Compound  Space group  Functional  Result
orthorhombic SnBr2  #62  vdW-DF-C09  volume of the conventional unit cell (12 atoms) 352.5 Å³
monoclinic Mg2GaGe  #11  r2SCAN meta-GGA  unit cell volume 157.8 Å³; number of formula units Z 2